Simulation summary

Task: estimate the HSE06 with spin–orbit coupling result for the SiGe (Ge fraction 0.53125)–SiSn (Sn fraction 0.125) heterointerface, pseudomorphic on Si0.75Ge0.25(001).
Answer: conduction band lineup (Si0.875Sn0.125 measured from Si0.46875Ge0.53125) -0.219 eV, valence band lineup (Si0.46875Ge0.53125 measured from Si0.875Sn0.125) 0.061 eV, computed band gap of Si0.46875Ge0.53125 0.879 eV and computed band gap of Si0.875Sn0.125 0.721 eV

Q: What does r2SCAN+rVV10 give for Ta(O2)F5 (Imm2)?
A: The energy above hull (E_hull) is 80 meV/atom, the atomization energy per atom is 4.86 eV/atom, the crystal density is 4.22 g/cm^3 and the formation energy with SOC is -2.551 eV/atom.

Q: What does r2SCAN+U give for MgV3O4F4 (Pm, monoclinic)?
A: The energy above hull (E_hull) is 87 meV/atom and the crystal density is 3.77 g/cm^3.

Task: estimate the r2SCAN+rVV10 result for Na2AgCdCl5 (Cmc2_1, orthorhombic).
Answer: hole effective mass along the c axis 3.3 mₑ, hole effective mass along the a axis 13 mₑ and hole effective mass along the b axis 14 mₑ

Task: estimate the r²SCAN result for Am5As2O10Cl (C2/m).
Answer: hole effective mass along the b axis 8.2 mₑ

Q: What does r2SCAN+rVV10 give for a (0 0 1)-oriented surface of MnAlO3(OH) (Pm, monoclinic) (remark: may be polar)?
A: The specific surface energy is 1.58 J/m².

Task: estimate the r2SCAN+rVV10 result for C13H17NO4S (P21).
Answer: energy above hull (E_hull) 227 meV/atom, atomization energy per atom 4.65 eV/atom and crystal density 1.46 g/cm^3

Task: estimate the r²SCAN result for CeUSbN2 (I4mm, tetragonal).
Answer: formation energy -1.55 eV/atom

Task: estimate the r²SCAN result for La3NiPt2In3 (P-62m, hexagonal).
Answer: SC gap 0.78 meV, relative spread of SC gap values 16 %, London length λ_L 82 nm, coherence length 43 nm, Sommerfeld constant γ including the electron-phonon factor (1 + λ) 43 mJ/(K² mol of formula units) and Fermi-level density of states g(E_F) summed over spin 1.09 per eV per atom

Task: estimate the HSE06 result for the point defect C_N in 4H-AlN (P6_3mc, hexagonal) (site 2a at 0 0 0.31).
Answer: ε(+1/0) − E_v 0.81 eV, E_c − ε(+1/0) 4.50 eV, ε(0/-1) − E_v 1.75 eV and E_c − ε(0/-1) 3.56 eV

Q: What does r2SCAN with HSE06 band edges give for the point defect Be_Al in MgAl2SiN4 (I-42m, tetragonal) (remark: further charges may be stable)?
A: The number of unpaired electrons (q = 0) is 1 and the number of unpaired electrons (q = -1) is 0.00.

Task: estimate the r2SCAN+rVV10 result for amorphous Si66H34 at 2.218 g/cm³ (remark: a learned potential made the glass; this method failed its lab check; its conductivities tend to be low).
Answer: Allen-Feldman thermal conductivity at 600 K 0.639 W/m·K